Computed values

formula  space group  method  remark  ratio of the best direction's lattice thermal conductivity to the worst's at 300 K by the Boltzmann equation in r2SCAN  lattice thermal conductivity in its worst direction at 300 K by the Boltzmann equation in r2SCAN [W/(m K)]  mean lattice thermal conductivity at 300 K by the Boltzmann equation in r2SCAN [W/(m K)]
tetragonal In₂SnSe  I4̄2d, #122  Boltzmann equation in r2SCAN+rVV10  without scattering by electrons  1.10  3.71  3.95
monoclinic Cu₂CdSnTeSe₃  Cm, #8  Boltzmann equation in r2SCAN+rVV10  without scattering by electrons  1.18  3.64  4.07